DFT results

When triclinic Al3AuO6 (space group P-1) (under 4 GPa) is calculated with hybrid DFT (HSE06), the maximum first-shell Au–neighbour separation r_max is 1.971 Å and the ΔV/V_0 is -1.975 %.